Compound, Space group, Theory, Result
orthorhombic SrAuIn, "Pnma, orthorhombic", r²SCAN, volume of the conventional unit cell 315.6 Å³; number of atoms in the cell 12; volume per atom 26.30 Å³
In2Te3Se2, C2/m, r2SCAN+rVV10, volume of the unit cell 435.8 Å³; number of formula units Z 2; volume per atom 31.13 Å³
cubic Sr2RuAlSe6, "Fm-3m, cubic", GGA-PBEsol, conventional cell volume 955.5 Å³; number of atoms in the cell 40
tetragonal HfNbC2, "P4/mmm, tetragonal", r²SCAN, unit cell volume 47.27 Å³; number of formula units Z 1; volume per atom 11.82 Å³
tetragonal ZrRu2Ge2, "I4/mmm, tetragonal", HISS, unit cell volume 162.3 Å³; number of atoms in the cell 10
K3Cu3P2, R-3m, r2SCAN+rVV10, "conventional cell volume (hexagonal axes, 24 atoms) 541.9 Å³"
tetragonal RhGa3, "P42/mnm, tetragonal", GGA-PBEsol, unit cell volume 273.1 Å³; number of formula units Z 4; volume per atom 17.07 Å³
rhombohedral Bi2Sb2Te3, "R-3m, rhombohedral", r2SCAN+rVV10, cell volume V (hexagonal axes) 706.2 Å³; number of atoms in the cell 21; volume per atom 33.63 Å³